First-principles data

r2SCAN run on Cu3O3F (P-1, No. 2) finished: pressure coefficient of the band gap dE_g/dP = 12.7 meV/GPa, calculated V(dE_g/dV) = -1.21 eV, calculated volume deformation potential of the minimum direct band gap = -1.20 eV, logarithmic derivative of the magnetic moment with respect to volume = -0.69, K = 95.4 GPa
r²SCAN+rVV10 run on CsGdMnSe3 (Cmcm) finished: pressure coefficient of the band gap dE_g/dP = -36.0 meV/GPa, calculated V(dE_g/dV) = 0.93 eV, calculated volume deformation potential of the minimum direct band gap = 0.89 eV, logarithmic derivative of the magnetic moment with respect to volume = 0.03, K = 25.8 GPa
r²SCAN+U run on ZnV2O4 (Cm) finished: pressure coefficient of the band gap dE_g/dP = -10.2 meV/GPa, calculated V(dE_g/dV) = 1.96 eV, calculated volume deformation potential of the minimum direct band gap = 2.09 eV, logarithmic derivative of the magnetic moment with respect to volume = 0.24, K = 191 GPa
r2SCAN run on K4Zn2GeSi (Amm2, No. 38) finished: pressure coefficient of the band gap dE_g/dP = -41.4 meV/GPa, calculated V(dE_g/dV) = 0.78 eV, calculated volume deformation potential of the minimum direct band gap = 1.11 eV, K = 18.7 GPa